Calculated properties

DFT-r2SCAN run on Al₆Pt₄Ca (P6̄m2) finished: colour CIELAB (L*) = 80, colour CIELAB (a*) = 6, colour CIELAB (b*) = 4, colour CIELAB (C*) = 7
DFT-r2SCAN run on Bi₃Pd₅ (Cmcm) finished: colour CIELAB (L*) = 81, colour CIELAB (a*) = 1, colour CIELAB (b*) = 3, colour CIELAB (C*) = 3
DFT-r2SCAN run on Ni2RuInB (P4/mmm) finished: colour CIELAB (L*) = 78, colour CIELAB (a*) = 0.00, colour CIELAB (b*) = 9, colour CIELAB (C*) = 9
r2SCAN+rVV10 run on Yb3SbIBr2 (P4/mmm) finished: colour CIELAB (L*) = 54, colour CIELAB (a*) = -2, colour CIELAB (b*) = 3, colour CIELAB (C*) = 4